DFT results

Task: estimate the rVV10 result for a sheet of Mn2Ga2Se5 (remark: not the ground state).
Answer: net magnetic moment 1.05 μB per atom